Calculated properties

Compound & Space group & Theory & Remark & Result \\
\hline
ZnGeSi2P4 & I-4, No. 82 & MACE-MPA-0 (machine-learned potential) & doubtful: it relaxed to a cell whose proportions differ from the given one's by over 8% & unit-cell volume 326.7 Å³; number of atoms in the cell 16 \\
zincblende CuI & - & r²SCAN & - & unit-cell volume (Z = 4) 218.0 Å³ \\
LiScTe2 & P3m1, No. 156 & r²SCAN+rVV10 & - & unit-cell volume (4 atoms) 112.4 Å³ \\
GaSbNAs & Pmn21, No. 31 & r²SCAN+rVV10 & - & unit-cell volume 155.8 Å³; number of atoms in the cell 8 \\
Li5Cr2V3O10 & P-1 & r²SCAN+U & - & unit-cell volume 176.8 Å³; number of formula units Z 1 \\
V2MoOs & Fm-3m, No. 225 & r²SCAN & - & unit-cell volume (Z = 4) 222.2 Å³ \\
In2Te5 & Cmc21, No. 36 & r²SCAN+D3(BJ) & - & unit-cell volume (Z = 4) 984.0 Å³ \\
Sm2CoPdO6 & P21/c, No. 14 & r²SCAN+U & - & unit-cell volume (20 atoms) 237.0 Å³; volume per atom 11.85 Å³ \\
In4Te2SeS & R3m, No. 160 & PET-OMAD-S+D3(BJ) (machine-learned potential) & - & unit-cell volume (hexagonal axes, 24 atoms) 700.2 Å³ \\
Ru3IrO8 & C2/m, No. 12 & GGA-PBEsol & - & unit-cell volume 248.7 Å³; number of atoms in the cell 24 \\
W2NiPt8 & C2/m, No. 12 & r²SCAN & - & unit-cell volume (Z = 2) 329.3 Å³ \\
Ca3Ga2O6 & I4/mmm, No. 139 & LDA & - & unit-cell volume 262.3 Å³; number of atoms in the cell 22 \\
PTaO4 & Cmmm, No. 65 & MACE-MPA-0+D3(BJ) (machine-learned potential) & - & unit-cell volume (12 atoms) 119.7 Å³; volume per atom 9.979 Å³ \\
Ca3Ag2F8 & P2/m & HSE & - & unit-cell volume (Z = 1) 242.5 Å³; volume per atom 18.65 Å³ \\
IrCuAl4 & P4/mmm, No. 123 & GGA-PBEsol & - & unit-cell volume 99.26 Å³; number of formula units Z 1; volume per atom 16.54 Å³ \\
cubic perovskite CsCaF3 & Pm-3m & SCAN & - & unit-cell volume 91.25 Å³; number of atoms in the cell 5 \\
Sr2PtCu & P21/m, No. 11 & r²SCAN & - & unit-cell volume (Z = 2) 216.7 Å³ \\
SiSe2 & P-3m1 & r²SCAN+D3(BJ) & - & unit-cell volume (Z = 1) 64.12 Å³ \\
beta-Sn3N4 & - & GGA-PBEsol & - & unit-cell volume (14 atoms) 230.7 Å³ \\
Mo2BC & Amm2, No. 38 & WC & - & unit-cell volume (8 atoms) 79.54 Å³ \\
Co6Zn3Sn2Pb & Immm, No. 71 & r²SCAN & - & unit-cell volume 324.0 Å³; number of formula units Z 2 \\
Pd2Te & P63/mmc, No. 194 & GGA-PBEsol & - & unit-cell volume 113.6 Å³; number of atoms in the cell 6 \\
Fe3PbSn2 & P6/mmm, No. 191 & HSE12s & not the ground state; doubtful & unit-cell volume (6 atoms) 124.0 Å³ \\
SnSbAs & Imm2, No. 44 & r²SCAN+rVV10 & - & unit-cell volume (12 atoms) 315.8 Å³ \\
CuTiS2 & P-3m1, No. 164 & PET-MAD-S 1.6 (machine-learned potential) & - & unit-cell volume (4 atoms) 61.26 Å³; volume per atom 15.31 Å³ \\
Pd4Cu3Si & I4/mmm, No. 139 & r²SCAN & - & unit-cell volume 210.9 Å³; number of atoms in the cell 16 \\
MgHfCu2Ga2 & P-3m1, No. 164 & r²SCAN+D3(BJ)-ATM+SOC & - & unit-cell volume 94.16 Å³; number of atoms in the cell 6; volume per atom 15.69 Å³ \\
MgGeO3 & C2/m, No. 12 & rigid-ion Morse (force field) & - & unit-cell volume 221.6 Å³; number of formula units Z 4 \\
Pb2TiO4 & Imm2, No. 44 & r²SCAN+rVV10 & - & unit-cell volume (Z = 6) 648.1 Å³ \\
K3LuV2O8 & P-3m1, No. 164 & r²SCAN+rVV10 & - & unit-cell volume 218.5 Å³; number of formula units Z 1; volume per atom 15.61 Å³ \\
Mo & Im-3m & MS2 & - & unit-cell volume (2 atoms) 30.98 Å³; volume per atom 15.49 Å³ \\
Fe4Ga3Ge & P4/mmm, No. 123 & PET-OMat-S (machine-learned potential) & - & unit-cell volume 96.74 Å³; number of atoms in the cell 8 \\